Computed values

PET-OMat-S (machine-learned potential) run on Ga2Mn2Ge [P-3m1] finished: cell volume V (5 atoms) = 76.40 Å³, volume per atom = 15.28 Å³
PET-OMat-S (machine-learned potential) run on Ir5Ag2 [I4/mmm] finished: cell volume V (14 atoms) = 215.2 Å³, volume per atom = 15.37 Å³
r2SCAN run on Ta2SrPbO6 [P4/mmm] finished: cell volume V (10 atoms) = 132.1 Å³, volume per atom = 13.21 Å³
vdW-DF2 run on C18H12ClN3O3 [P-1] finished: cell volume V (74 atoms) = 769.3 Å³, volume per atom = 10.40 Å³
r2SCAN run on V2MgO4 [I41/amd] finished: cell volume V (Z = 4) = 295.7 Å³
LDA run on CaCu5-type Cu5Y finished: cell volume V = 82.32 Å³, number of formula units Z = 1, volume per atom = 13.72 Å³
AFQMC run on BaKP [F-43m] finished: cell volume V = 438.6 Å³, number of formula units Z = 4
r2SCAN run on TaSiP [P4/nmm] finished: cell volume V = 90.48 Å³, number of formula units Z = 2
CHGNet 0.3.0 (machine-learned potential) run on WMoScCsO8 [P3m1] finished: cell volume V (12 atoms) = 257.5 Å³
MACE-MPA-0 (machine-learned potential) run on SnCeSrBaO6 [Pmmm] finished: cell volume V = 159.2 Å³, number of atoms in the cell = 10, volume per atom = 15.92 Å³
PBEsol run on O3-type CoNaO2 finished: cell volume V (hexagonal axes, Z = 3) = 111.3 Å³
r2SCAN+rVV10 run on SnAg2Te3 [Cc] finished: cell volume V (24 atoms) = 787.7 Å³
vdW-DF-cx run on WTiGeSi3 [P4/mmm] finished: cell volume V (Z = 2) = 169.4 Å³
vdW-DF2 run on Cu2Sr3O5 [Immm] finished: cell volume V = 304.4 Å³, number of atoms in the cell = 20
r2SCAN+U run on LiNiSnO4 [Imma] finished: cell volume V (Z = 4) = 307.7 Å³, volume per atom = 10.99 Å³
PET-MAD-S 1.6 (machine-learned potential) run on HgBeGe2P4 [Aem2] finished: cell volume V = 637.8 Å³, number of atoms in the cell = 32, volume per atom = 19.93 Å³